Simulation summary

When amorphous SiO2/largely crystalline HfO2 with a mixed oxide layer of 75% W and 25% Y is calculated with r2SCAN with HSE06's opening (remark: a learned potential made the glass), the calculated slab gap is 3.835 eV.